DFT results

r2SCAN+SOC run on cubic CaLaGa₄ (#216) finished: unit-cell volume (24 atoms) = 504.9 Å³
SevenNet-l3i5 (machine-learned potential) run on Ga2TaSbO8 (Cmmm) finished: unit-cell volume (Z = 2) = 270.9 Å³
r2SCAN+rVV10 run on tetragonal BeHf₈Te₄ (#121) finished: unit-cell volume = 614.9 Å³, number of atoms in the cell = 26
r2SCAN+rVV10 run on La3SnO (Pm-3m) finished: unit-cell volume = 127.8 Å³, number of atoms in the cell = 5
rVV10 run on hexagonal BN (boron nitride) (#187) finished: unit-cell volume (4 atoms) = 36.34 Å³
DFT-PBEsol run on orthorhombic Na₄Li₂PSb (#38) finished: unit-cell volume = 377.6 Å³, number of formula units Z = 2
PET-OMAD-S (machine-learned potential) run on triclinic Sn₄SiCGe₄ (#1) finished: unit-cell volume = 237.0 Å³, number of formula units Z = 1, volume per atom = 23.70 Å³
DFT-PBEsol run on rhombohedral In₅Al₂N₅Sb₂ (#160) finished: unit-cell volume (hexagonal axes) = 759.0 Å³, number of formula units Z = 3
r2SCAN+rVV10 run on cubic MoSeCl (#216) finished: unit-cell volume = 985.4 Å³, number of atoms in the cell = 48
r2SCAN+rVV10 run on trigonal YBiOSe₂ (#164) finished: unit-cell volume (Z = 2) = 230.9 Å³, volume per atom = 23.09 Å³
r2SCAN+D3(BJ) run on ZrMo2O8 (C2/m) finished: unit-cell volume = 319.6 Å³, number of formula units Z = 2, volume per atom = 14.53 Å³
DFT-r2SCAN run on tetragonal MgIn₂SnN₄ (#121) finished: unit-cell volume = 236.3 Å³, number of atoms in the cell = 16
DFT-r2SCAN run on orthorhombic K₂Pt₃US₆ (#69) finished: unit-cell volume = 2340 Å³, number of formula units Z = 8
DFT-r2SCAN run on Ag2RhF6 (P42/mnm) finished: unit-cell volume (Z = 2) = 267.1 Å³
WC run on tetragonal ordered Ge₀.₁₂₅Si₀.₈₇₅ (#115) finished: unit-cell volume = 163.3 Å³, number of atoms in the cell = 8, volume per atom = 20.41 Å³
r2SCAN+rVV10 run on triclinic C₁₄H₁₆N₄O₃ (#2) finished: unit-cell volume = 619.4 Å³, number of atoms in the cell = 74
PET-MAD-S 1.6 (machine-learned potential) run on monoclinic CsAu₂F₇ (#15) finished: unit-cell volume (Z = 4) = 747.3 Å³, volume per atom = 18.68 Å³
vdW-DF3-opt2 run on trigonal Mg₂Ga₂Se₄S (#164) finished: unit-cell volume = 204.9 Å³, number of atoms in the cell = 9
DFT-r2SCAN run on monoclinic ZnGa₂SnN₄ (#6) finished: unit-cell volume = 99.36 Å³, number of atoms in the cell = 8
DFT-HSE06 run on beta-VTeO₄ finished: unit-cell volume (24 atoms) = 340.6 Å³
DFT-r2SCAN run on Ba3LaO4 (C2/m) finished: unit-cell volume (16 atoms) = 319.0 Å³
MACE-MPA-0 (machine-learned potential) run on orthorhombic WMo₂Ge₆ (#69) finished: unit-cell volume (Z = 4) = 562.7 Å³
DFT-r2SCAN run on tetragonal Y₂Zn₂S₅ (#115) finished: unit-cell volume = 190.2 Å³, number of formula units Z = 1, volume per atom = 21.13 Å³
BEEF-vdW run on tetragonal ZnS (zinc sulphide) (#136) finished: unit-cell volume = 172.5 Å³, number of atoms in the cell = 8